First-principles data

## Bi2 O9 Si3 (P63/m), neutral vacant silicon site, Si-rich
r²SCAN results
change of net moment: 0.0 μB

## thortveitite-type Sc2Ge2O7 (C2/m), neutral Ge vacancy, Ge-rich
r²SCAN results
change of net moment: 0.0 μB

## In4 S4 Sn1 (Pa-3), neutral vacant tin site, Sn-rich
r²SCAN+rVV10 results
change of net moment: 0.0 μB

## Cu1 S7 Sn1 Y3 (P63), neutral vacant tin site, Sn-rich
r²SCAN results
change of net moment: 0.0 μB